## ScGaO3 (P63cm)
Boltzmann equation in r2SCAN results
coherence fraction κ_C/(κ_P + κ_C) at room temperature from r2SCAN BTE calculations: 6.19 %
anisotropy factor κ_lat(max)/κ_lat(min) at room temperature from the BTE with the r2SCAN meta-GGA: 1.04
lattice thermal conductivity along the least conductive direction at room temperature (BTE, r2SCAN): 13.05 W/mK
⟨Γ/ω⟩ (phonon BTE, r2SCAN, 300 K): 1.74 %
isotropic average of the lattice thermal conductivity at room temperature at the r2SCAN level: 13.22 W/mK

## SrAlGeF (P4/nmm)
Boltzmann equation in r2SCAN results
coherence fraction κ_C/(κ_P + κ_C) at room temperature from r2SCAN BTE calculations: 2.17 %
⟨Γ/ω⟩ (phonon BTE, r2SCAN, 300 K): 1.42 %

## Ba2AuP (Cmcm)
Boltzmann equation in r2SCAN+rVV10 results
coherence fraction κ_C/(κ_P + κ_C) at room temperature from r2SCAN BTE calculations: 19.52 %
anisotropy factor κ_lat(max)/κ_lat(min) at room temperature from the BTE with the r2SCAN meta-GGA: 1.45
lattice thermal conductivity along the least conductive direction at room temperature (BTE, r2SCAN): 0.54 W/mK
⟨Γ/ω⟩ (phonon BTE, r2SCAN, 300 K): 5.75 %
average κ_L at room temperature (BTE, r2SCAN): 0.65 W/mK

## Al2CS (I-42d)
Boltzmann equation in r2SCAN+rVV10 results
coherence fraction κ_C/(κ_P + κ_C) at room temperature from r2SCAN BTE calculations: 0.40 %
anisotropy factor κ_lat(max)/κ_lat(min) at room temperature from the BTE with the r2SCAN meta-GGA: 1.12
lattice thermal conductivity along the least conductive direction at room temperature (BTE, r2SCAN): 63.49 W/mK
⟨Γ/ω⟩ (phonon BTE, r2SCAN, 300 K): 0.29 %
average κ_L at room temperature (BTE, r2SCAN): 65.94 W/mK